C5 Nb1 V1 W3 (P3m1) by r2SCAN → mean density of states in a window of roughly ±0.2 eV centred on EF 0.477 states/eV per atom
Hf1 O2 (P42/nmc), (100) plane strained biaxially by +2.4% by PBEsol → lowest zone-centre optic mode frequency (negative when imaginary) -95.37 cm-1, average ε∞ 5.124, long-wavelength index of refraction (isotropic average) 2.264; vs measured: unstrained Hf1 O2 (phase not stated): electronic permittivity 4 (from refractive index squared), refractive index 1.95 (infrared)
Tl6MnCl8 (Fm-3m) by r²SCAN+U+rVV10 → distance between the nearest manganese and chlorine atoms 2.58 Å, distance between the nearest thallium and chlorine atoms 3.14 Å
Pnma Cr3C(001) on Ibam Ba2ZnAs2(110) by r²SCAN+rVV10 with HSE06 band edges (remark: this method failed a lab check: a barrier's change between two metals on one substrate) → Schottky barrier to the conduction band 0.649 eV, Schottky barrier to the valence band 0.467 eV
Na6 O6 U1 (R-3) by r2SCAN → ΔHf -2.27 eV per atom
Ni2 Sn1 Sr1 (P63/mmc) by r2SCAN → density of states at the Fermi level 0.58 per eV per atom
Pd2 Pt5 Zn1 (I4/mmm), (100) plane strained biaxially by -1.2% by PET-OMAD-S (machine-learned potential) → strain energy Es 2.697 meV per atom, average in-plane normal stress (+ tensile, − compressive) -2.565 GPa
HgF (I4/mmm) by LAK → ΔHf -1.37 eV per atom; vs measured: formation enthalpy -492 kJ/mol for Hg2F2, or -1.27 eV/atom (tetragonal, 298 K)
Al7 Ta1 (Fm-3m) by r2SCAN → volume-normalised absorption cross-section of a small spherical particle in water over 400–700 nm 12 μm²/μm³, volume-normalised absorption cross-section of a small spherical particle in water over 700–1350 nm 1.9 μm²/μm³
S5 Th2 (Pbcn), Cl substitutional on S, 4c lattice site at (0, 0.75, 0.25) in reduced coordinates by HSE06 (remark: further charges may be stable) → (+/3-) transition level above the valence band 2.31 eV, (+/3-) transition level below the conduction band 0.43 eV
Cl1 N3 Pa2 (C2/m) by r²SCAN+rVV10 → mean Bader charge on protactinium atoms 2.61 e, mean Bader charge on nitrogen atoms -1.50 e, mean Bader charge on chlorine atoms -0.72 e
Ni0.25Co0.75Ta2O6 (P42/mnm), random alloy by r²SCAN+U → ΔHf -2.81 eV per atom
Ca1 O3 (Aea2) by PBEsol → ΔHf -1.49 eV per atom
Cl6 Cs2 Ga1 Na1 (P-3m1) by r²SCAN+rVV10 → electron band mass 0.80 m_0
Au1 La5 Pt4 (Immm) by r2SCAN (remark: metallic, and in good metals electrons carry most of the heat) → Pugh ratio (K/G) 2.67, speed of sound (longitudinal) 3.34 km s⁻¹, vt 1.67 km s⁻¹, average speed of sound 1.87 km s⁻¹, Debye temperature TD 184 K, minimum lattice thermal conductivity κ_min 0.41 W m⁻¹ K⁻¹
Ba4Pd2CuZn (P-6m2) by r²SCAN+rVV10 → distance to the convex hull 4 meV per atom, cohesion energy 3.32 eV per atom, ρ 5.08 g/cc
C1 Ga2 Mn6 N1 (Fm-3m) by r2SCAN → plasma energy 1.69 eV, rms electron group velocity at EF 2.16 ×10⁵ m/s, ρ0 × λ 42.0 ×10⁻¹⁶ Ω m²
Ce3 O4 Te1 (P4/mmm) by r²SCAN+U → saturation magnetization 0.16 T, electron spin polarisation at εF 100 %
Al2 Ni3 (P4/mmm) by r2SCAN → Ni 3d orbital occupancy per atom 8.9, occupied Ni 3d band center relative to the Fermi level -2.18 eV, Al 3p orbital occupancy per atom 2.4, occupied Al 3p band center relative to the Fermi level -4.53 eV
Ag2P2O5F2 (C2/c) by r²SCAN+rVV10 shifted to the HSE06 gap → energy at which direct absorption first reaches 1 per micrometre 4.82 eV, theoretical absorption onset energy minus bandgap 0.88 eV, energy at which direct absorption first reaches 10 per micrometre 7.38 eV, 589 nm absorption coefficient due to k-conserving transitions 0.00 per μm, ideal solar cell efficiency for a 0.5 μm thick absorber with direct absorption only 0.0 %
half-Heusler ZrNiGe (F-43m), carriers: holes by PBEsol, with the gap widened to HSE06's → electronic part of the relative permittivity after widening the bandgap to that of HSE06 19.6, static permittivity εs (HSE06-corrected band gap) 24.6
Bi2 Cr2 Ra1 (I4/mmm), (110) plane strained biaxially by -1% by r2SCAN → mean density of states in a window of roughly ±0.2 eV centred on EF 0.476 states/eV per atom, largest on-site spin moment 3.980 μ_B, strain energy Es 1.219 meV per atom, average in-plane normal stress (+ tensile, − compressive) -0.597 GPa
N3 Sc2 Zr1 (P63/mmc) by r2SCAN → ΔHf -2.09 eV per atom
Ag1 Co4 Zr1 (F-43m) by r2SCAN → electric field gradient Vzz at Zr 0.00 ×10²¹ V/m², electric field gradient Vzz at Co -3.27 ×10²¹ V/m², (Vxx − Vyy)/Vzz at the Co site 0.00, absolute value of the nuclear quadrupole coupling constant of cobalt 33.2 MHz, highest nuclear quadrupole resonance frequency of cobalt 7.11 MHz, electric field gradient Vzz at Ag 0.00 ×10²¹ V/m²